DFT results

Q: What does diffusion Monte Carlo on cohesion (with LDA's fixed nodes, against r2SCAN) give for Ca2BN2Cl [Pnma]?
A: The DMC correction to E_coh is -0.10 eV per atom.

Task: estimate the diffusion Monte Carlo on cohesion (with LDA's fixed nodes, against r2SCAN) result for MgScAlO4 [R3m].
Answer: DMC correction to E_coh -0.04 eV per atom